Simulation summary

- La8Ni2RuCu (Pm): r2SCAN+rVV10 magnetic moment 0.00 μB/formula unit
- Au2AgCo2Zn2 (C2/m, monoclinic): DFT-PBEsol (remark: doubtful: it relaxed to a cell whose proportions differ from the given one's by over 8%; another spin order may be lower) magnetic moment 2.68 μB/formula unit
- RbNiPaTe3 (P21/m, monoclinic): r2SCAN+rVV10 magnetic moment 0.08 μB/formula unit
- Co4PdNi (Cm): DFT-HSE06 (remark: another spin order may be lower) magnetic moment 9.02 μB/formula unit
- TlFe2S3 (Cmcm): DFT-PBE magnetic moment 0.00 μB/formula unit
- ScBiTi2O6 (R3, rhombohedral): DFT-r2SCAN (remark: another spin order may be lower) magnetic moment 1.98 μB/formula unit
- Ba2ThHfO6 (R-3, rhombohedral): DFT-r2SCAN magnetic moment 0.00 μB/formula unit
- La2FeN3 (Immm): DFT-r2SCAN magnetic moment 0.00 μB/formula unit
- Lu2HgTe4 (Fd-3m, cubic): r2SCAN0 magnetic moment 0.00 μB/formula unit
- NaYBe4N4 (I4/mcm, tetragonal): DFT-r2SCAN magnetic moment 0.00 μB/formula unit
- Co6PdCu (Pmm2, orthorhombic): DFT-PBEsol (remark: another spin order may be lower) magnetic moment 9.98 μB/formula unit
- Pb2TiMnO6 (Fm-3m, cubic): DFT-PBEsol (remark: not the ground state) magnetic moment 3.0 μB/formula unit
- SrEu4Ag5 (P4/mmm): DFT-PBEsol (remark: another spin order may be lower) magnetic moment 28.50 μB/formula unit
- LuMg2Ga2 (I4/mmm, tetragonal): DFT-r2SCAN magnetic moment 0.00 μB/formula unit
- Cu2Mn2AsSb (P21/m): DFT-PBE (remark: another spin order may be lower) magnetic moment 7.35 μB/formula unit
- full-Heusler Rh2TiSn: DFT-r2SCAN (remark: the magnetic order is undecided) magnetic moment 0.99 μB/formula unit
- In2B3N3Se3 (P2, monoclinic): DFT-HSE06 magnetic moment 0.00 μB/formula unit
- Na2Ni5O10 (C2/m, monoclinic): r2SCAN+U (remark: the magnetic order is undecided) magnetic moment 2.00 μB/formula unit
- Co3ZnC (Pm-3m, cubic): LAK (remark: other calculations of this phase find no net moment) magnetic moment 4.77 μB/formula unit
- SmNiAs (P-6m2, hexagonal): DFT-r2SCAN (remark: 4f moments left out) magnetic moment 0.00 μB/formula unit
- Th7Ir3 (P63mc): DFT-r2SCAN magnetic moment 0.00 μB/formula unit
- NiAs-type CrTe: MS0 magnetic moment 4.00 μB/formula unit
- Mn2Sc2Se5 (Cm, monoclinic): r2SCAN+rVV10 magnetic moment 1.25 μB/formula unit
- TlTaO4 (I41/a, tetragonal): DFT-HSE06 magnetic moment 0.00 μB/formula unit